Ag2BaSi2 (space group No. 139), in the unit cell of BaAg2Ge2 by DFT-r2SCAN → frequency of the lowest Γ-point optical mode (negative values denote imaginary frequencies) 56.10 cm^-1
AuBr4Tl (space group No. 12), -2.25% (010) biaxial strain, out-of-plane dimension fixed by r²SCAN+rVV10 → frequency of the lowest Γ-point optical mode (negative values denote imaginary frequencies) 41.38 cm^-1
ordered ZnS0.5Se0.5 (space group No. 156), +1% (0001) biaxial strain, out-of-plane dimension fixed by DFT-PBEsol → frequency of the lowest Γ-point optical mode (negative values denote imaginary frequencies) 62.87 cm^-1
CdP2Si (space group No. 122) by DFT-PBEsol → frequency of the lowest Γ-point optical mode (negative values denote imaginary frequencies) 64.15 cm^-1, lattice thermal conductivity (κxx + κyy + κzz)/3 at 300 K 12.02 W/m·K, phonon thermal conductivity κph in the plane normal to c at 300 K 12.40 W/m·K, c-axis component of the lattice thermal conductivity tensor at 300 K 11.25 W/m·K, lattice thermal conductivity (κxx + κyy + κzz)/3 at 300 K with one isotope per element 12.38 W/m·K [experiment: thermal conductivity 13.6 W/(m K) (chalcopyrite, single crystal)]
Y2HfTi3Ir4 (space group C222), -1.6% uniaxial strain along [100] by DFT-r2SCAN → frequency of the lowest Γ-point optical mode (negative values denote imaginary frequencies) 72.41 cm^-1
BiGeTe3 (space group No. 148) by PET-OMat-S+D3(BJ) (machine-learned potential) → frequency of the lowest Γ-point optical mode (negative values denote imaginary frequencies) 26.17 cm^-1
PbNb2O6 (space group C2/m), -3% biaxial strain in the (001) plane by MACE-MPA-0 (machine-learned potential) → frequency of the lowest Γ-point optical mode (negative values denote imaginary frequencies) 55.35 cm^-1
RuTa5 (space group No. 65), under uniaxial strain of +3% in the [100] direction by DFT-r2SCAN → frequency of the lowest Γ-point optical mode (negative values denote imaginary frequencies) 103.9 cm^-1
Pt3Ti2 (space group No. 12) by DFT-HSE06 → frequency of the lowest Γ-point optical mode (negative values denote imaginary frequencies) 86.32 cm^-1
Fe2NpSi2 (space group No. 139), under biaxial strain of +4.5% in the (001) plane by MACE-MPA-0 (machine-learned potential) → frequency of the lowest Γ-point optical mode (negative values denote imaginary frequencies) 71.69 cm^-1
Li5Pd (space group No. 189), in the unit cell of Mg5Pd by DFT-PBEsol → frequency of the lowest Γ-point optical mode (negative values denote imaginary frequencies) 75.06 cm^-1
ScLiZnAl (space group F-43m) by PET-OMAD-S (machine-learned potential) → frequency of the lowest Γ-point optical mode (negative values denote imaginary frequencies) 194.6 cm^-1